DFT results

At the r2SCAN meta-GGA level, La5Sn3N (P63/mcm) shows an energy above hull (E_hull) of 8 meV/atom, a cohesion energy of 4.86 eV atom⁻¹, a DOS at the Fermi level of 0.24 per eV per atom, an unrenormalized Sommerfeld coefficient γ_0 of 5.13 mJ/(mol K²), a mass per unit volume of 6.61 g/cm3 and a spin-orbit-corrected formation energy per atom of -1.065 eV atom⁻¹. At the r2SCAN meta-GGA level, Cu4 Pt3 (R3, #146) shows an energy above hull (E_hull) of 56 meV/atom, a cohesion energy of 4.78 eV atom⁻¹, a DOS at the Fermi level of 0.53 per eV per atom, an unrenormalized Sommerfeld coefficient γ_0 of 8.75 mJ/(mol K²), a mass per unit volume of 14.94 g/cm3 and a spin-orbit-corrected formation energy per atom of -0.113 eV atom⁻¹. At the r2SCAN meta-GGA level, CoAlSi (P21/m) shows an energy above hull (E_hull) of 67 meV/atom, a cohesion energy of 4.69 eV atom⁻¹, a DOS at the Fermi level of 0.49 per eV per atom, an unrenormalized Sommerfeld coefficient γ_0 of 3.48 mJ/(mol K²) and a mass per unit volume of 4.71 g/cm3. At the r2SCAN meta-GGA level, Co4 Fe3 Ge2 (P-3m1, #164) shows an energy above hull (E_hull) of 33 meV/atom, a cohesion energy of 4.68 eV atom⁻¹, a DOS at the Fermi level of 0.53 per eV per atom, an unrenormalized Sommerfeld coefficient γ_0 of 11.16 mJ/(mol K²) and a mass per unit volume of 8.72 g/cm3.